{"formula": "RbAu2PSe4", "sg": "I222", "case": "+2.25% biaxial strain in the (001) plane", "xc": "GGA-PBEsol", "calculated min. direct gap [eV]": 0.879}
{"formula": "Na2LiAlH6", "sg": "R-3", "xc": "r²SCAN", "mean Bader effective charge QB of Na [e]": 0.87, "mean Bader effective charge QB of Li [e]": 0.87, "mean Bader effective charge QB of Al [e]": 2.35, "mean Bader effective charge QB of H [e]": -0.83}
{"formula": "C2H7O2N3", "sg": "P-1", "xc": "r2SCAN+rVV10", "bulk modulus [GPa]": 26}
{"formula": "SrZnOTe", "sg": "P63mc", "xc": "r²SCAN", "rms atomic displacement of strontium per Cartesian direction at 298 K [angstrom]": 0.100, "rms atomic displacement of zinc per Cartesian direction at 298 K [angstrom]": 0.110, "rms atomic displacement of oxygen per Cartesian direction at 298 K [angstrom]": 0.104, "rms atomic displacement of tellurium per Cartesian direction at 298 K [angstrom]": 0.099}
{"formula": "Zr2HfN", "sg": "P63/mmc", "case": "on the lattice of Zr2TiN", "xc": "MS-PBEl", "electronic DOS in a window of about ±0.2 eV centered on the Fermi energy [states/eV per atom]": 0.825}
{"formula": "Sc6PtAs2", "sg": "P-62m", "xc": "r²SCAN", "T_Curie [K]": 486, "mean-field ordering temperature [K]": 682, "paramagnetic Curie–Weiss temperature [K]": 666, "energy span of the magnon dispersion [meV]": 801}
{"formula": "La6RuRhIr2", "sg": "R3", "xc": "r²SCAN", "DOS at EF with SOC [per eV per atom]": 0.50, "cohesive energy including spin-orbit coupling [eV per atom]": 5.30}
{"formula": "YVF7", "sg": "P21/c", "case": "at 300 K", "xc": "r2SCAN+U", "percentage ratio of third-order to harmonic forces under classical thermal sampling": 18, "four-phonon share of heat-carrying phonon scattering in per cent": 13, "tunnelling contribution as a percentage of thermal conductivity": 27}